1. ScTi2Mo (space group P4/mmm): r2SCAN real part of the dielectric function at 633 nm 6.3, dielectric loss factor ε″ at 633 nm wavelength 22
2. Na2LiRhO4 (space group P2/m): HSE06 calculated energy gap 2.08 eV
3. Ba3Fe2WO9 (space group P-3m1): r²SCAN+U number of electrons in occupied 2p states per O atom 5.2, mean energy of the filled oxygen 2p states measured from the valence band edge -2.03 eV
4. K2LiTiAs2 (space group Ibam): r²SCAN+rVV10 root-mean-square displacement of K along one axis at 0 K 0.063 angstrom, root-mean-square displacement of Li along one axis at 0 K 0.093 angstrom, root-mean-square displacement of Ti along one axis at 0 K 0.045 angstrom, root-mean-square displacement of As along one axis at 0 K 0.046 angstrom
5. LaV2O6(IO3) (space group Pbcm), vacancy on the O sublattice (v_O), Wyck. 4d, x/a = 0.48, y/b = 1.0, z/c = 0.25: DD-RSH-CAM (remark: further charges may be stable) acceptor ionization energy (0/−1) 3.24 eV
6. LiHoSe2 (space group R-3m): r2SCAN electron Fröhlich coupling constant 1.61, polaronic binding energy of a conduction electron 54 meV, electron polaron effective mass 0.61 m_0, hole–LO-phonon Fröhlich coupling αh 2.30, polaron binding energy for holes 76 meV, hole-polaron mass m_pol 1.5 m_0
7. MgCd2Te3 (space group C222), C222 order with 13% unlike pairs: HSE06 (remark: doubtful: it includes the strain energy of another functional's geometry) energy difference ΔE with respect to the C2 ordered configuration -0.246 meV/atom
8. MoCoB (space group Pnma), (001) surface, no spin: r2SCAN work function 4.63 eV
9. Tl2MnGeF6 (space group Fm-3m): r²SCAN+U shifted to the HSE06 gap refractive index in the long-wavelength limit 1.86, high-frequency dielectric constant ε∞ 3.48, refractive index at 589 nm 1.91, Abbe no. 23, energy at which direct absorption first reaches 1 per micrometre 3.61 eV, calculated absorption onset relative to the band gap 0.17 eV
10. Fm-3m YH2(111) on P63/mmc C(0001): r²SCAN+rVV10 work of interfacial separation 0.437 J m⁻², minimum interfacial distance 2.73 angstrom, contact potential difference Φ(film) − Φ(substrate) -1.40 eV
11. Sr2BiIn3O8 (space group R3m): r2SCAN ν of the strongest IR band 374 cm⁻¹, infrared intensity IIR of the strongest IR-active phonon 3219 km/mol, total IR intensity 8937 km/mol, maximum polar-mode LO frequency ωLO 595 cm⁻¹
12. I4/mmm TiGa3(112) on C2/c BiO2(100): r²SCAN+rVV10 minimum interfacial distance 1.66 angstrom, dipole potential step across the interface -1.43 eV